First-principles data

formula; symmetry; case; method; result
ZrNb2Ru3; No. 123; -; r2SCAN; "ε1 at 633 nm 12; ε2 at 633 nm 24"
GaHf3N2; No. 194; -; r2SCAN; "vib. free energy (50 K) 48 meV atom⁻¹; vib. free energy (100 K) 46 meV atom⁻¹; vib. free energy (200 K) 31 meV atom⁻¹; vib. free energy (298 K) 7 meV atom⁻¹; vib. free energy (600 K) -105 meV atom⁻¹; vib. free energy (1000 K) -311 meV atom⁻¹"
C8H10Br3Cu2NO2; P-1; -; r²SCAN+rVV10 shifted to the HSE06 gap; "theoretical optical absorption onset relative to Eg 0.02 eV; direct absorption edge (α = 10 μm⁻¹) 4.12 eV; direct-transition absorption coefficient α(589 nm) 3.9 per μm; limiting efficiency of a 0.5-micrometre-thick solar cell based on the direct absorption spectrum 28.0 %"
Ba2RhTaO6; No. 225; -; r2SCAN; formation energy from the elements -2.73 eV atom⁻¹
Rb2ZnBr4; Pnma; -; r²SCAN+rVV10; formation energy from the elements -1.62 eV atom⁻¹
MgPtZn; No. 74; -; r2SCAN; ρλ along the worst axis 26.9 ×10⁻¹⁶ Ω m²
CaAuSb; P63mc; +2.4% uniaxial strain along [1-100], other dimensions held; PBEsol; lowest optical-branch frequency at the BZ center (negative for an imaginary mode) 49.71 cm-1
BiRuO4; No. 7; -; HSE06; theoretical energy gap 1.29 eV